r2SCAN meta-GGA run on AgVF6 (R-3) finished: hole effective mass in the ab plane = 3.5 m₀, hole mass parallel to the c-axis = 4.1 m₀
r2SCAN+rVV10 run on C11H13N3O3 (P-1) finished: effective mass of holes at 11° to the b-axis = 16 m₀
r2SCAN+rVV10 run on Li2SeBr6 (P-31m) finished: hole effective mass in the ab plane = 2.3 m₀, hole mass parallel to the c-axis = 2.4 m₀
r2SCAN+rVV10 run on (NH4)2S2O8 (P21/c) finished: mh* along [10−1] = 28 m₀, b-axis hole effective mass = 37 m₀, hole effective mass at 21° from the a* axis = 50 m₀
r2SCAN meta-GGA run on BaZnOSe (P3m1) finished: hole effective mass in the ab plane = 0.62 m₀, hole mass parallel to the c-axis = 1.9 m₀
r2SCAN+U run on Na3GdMn3O3(AsO4)3 (P63/m) finished: hole effective mass in the ab plane = 22 m₀, hole mass parallel to the c-axis = 2.2 m₀
r2SCAN+rVV10 run on Li2SnSe3 (Cc) finished: effective mass of holes at 12° to the ab-plane normal = 0.42 m₀, mh* (12° from a) = 2.4 m₀, b-axis hole effective mass = 3.8 m₀
r2SCAN meta-GGA run on BaSrAl4O8 (Imm2) finished: hole mass parallel to the c-axis = 2.5 m₀, a-axis hole mass mh,a = 10 m₀, b-axis hole effective mass = 30 m₀
r2SCAN+rVV10 run on alpha-PtO2 (P-3m1) finished: hole effective mass in the ab plane = 1.9 m₀, hole mass parallel to the c-axis = 6.6 m₀
r2SCAN meta-GGA run on Ag5In2F12 (C2/m) finished: b-axis hole effective mass = 0.68 m₀, hole effective mass at 10° from the a* axis = 34 m₀
r2SCAN+U run on ZnNiMnO4 (P4122) finished: hole effective mass in the ab plane = 1.3 m₀
r2SCAN meta-GGA run on CsCdInF6 (Imma) finished: a-axis hole mass mh,a = 1.0 m₀, hole mass parallel to the c-axis = 4.3 m₀, b-axis hole effective mass = 6.1 m₀